DFT results

AgCo2Al3 [P4/mmm] / PBEsol+DMFT / electronic heat capacity coefficient γ 10.314 mJ/(mol K²)
monoclinic Ca3Mg7In4 [No. 12] / r2SCAN / energy above hull 10 meV/atom / cohesive energy 2.28 eV/atom / states at Fermi level 0.42 per eV per atom / unenhanced Sommerfeld coefficient 13.7 mJ/(mol K²) / density 3.42 g/cm³
FeCoNi2 [I4/mmm] / r2SCAN / energy above hull 27 meV/atom / cohesive energy 4.77 eV/atom / states at Fermi level 0.58 per eV per atom / unenhanced Sommerfeld coefficient 5.52 mJ/(mol K²) / density 8.87 g/cm³
orthorhombic RhPtAl2 [No. 47] / PBEsol+DMFT / electronic heat capacity coefficient γ 2.648 mJ/(mol K²)